DFT results

Rb3AcPu2S6 (C2/m) was studied in r²SCAN+rVV10, where its VBM offset between the two spin channels equals 1.69 eV and its opposite-spin conduction band edge above the CBM equals 0.85 eV.

Within r2SCAN meta-GGA, monoclinic Sr2Pd3Sn2 (C2/m) is found to have a D(EF) with spin-orbit interaction of 0.30 per eV per atom.

amorphous Si27.9Sr12.6O41.7N17.9 was studied in r²SCAN with HSE06's shift (remark: a learned potential made the glass), where its calculated Eg (Tauc) equals 5.290 eV and its n (λ = 633 nm) equals 1.734.

orthorhombic Fe2CoNi3 (Cmmm) was studied in r2SCAN meta-GGA, where its average volume per atom equals 11.0 Å³ per atom.

Within LAK, orthorhombic Ga4BSb5 (Imm2) (remark: doubtful) is found to have an effective mass of electrons of 0.07 m_0.

Within r2SCAN meta-GGA, monoclinic TaNiIr (C2/m) is found to have an imaginary part of the interband dielectric function at 0.5 eV of 68, an imaginary part of the interband dielectric function at 0.75 eV of 54, an imaginary part of the interband dielectric function at 1 eV of 37, an imaginary part of the interband dielectric function at 1.25 eV of 30, an imaginary part of the interband dielectric function at 1.5 eV of 30 and an imaginary part of the interband dielectric function at 2 eV of 23.

Within DFT (PBEsol), monoclinic FeCo6Ga3 (P2_1/m) is found to have a calculated bandgap of 0.00 eV.

Within r2SCAN meta-GGA, monoclinic Ag4GaAl3 (C2/m) is found to have a real relative permittivity (n² − k²) at 633 nm of -17 and an ε″(633 nm) of 18.

rhombohedral AgCuCl6 (R-3) was studied in DFT (PBEsol), where its C33 equals 45.17 GPa, its C44 equals 9.79 GPa, its Poisson's ratio (Voigt–Reuss–Hill average) equals 0.366, its polycrystalline longitudinal sound velocity equals 2.889 km s⁻¹, its transverse sound velocity vt of the polycrystalline aggregate equals 1.329 km s⁻¹ and its ΘD (elastic) equals 159.5 K.

Os2GaAl3 (C2) was studied in r2SCAN meta-GGA, where its average volume per atom equals 13.9 Å³ per atom.

Within r²SCAN+rVV10, amorphous Zn63Hf28Ga9 oxide (remark: a learned potential made the glass) is found to have a density of 6.883 g/cm³, a Young's modulus of elasticity of 105.116 GPa, a mean number of nearest neighbours around a cation of 4.744, a mean bond length of 2.013 Å and an energy of formation from the elements of -2.353 eV per atom.

Within r²SCAN+rVV10, the (001) surface of α-TiNI (Pmmn) (ending in I over Ti) is found to have a workfunction of 5.47 eV.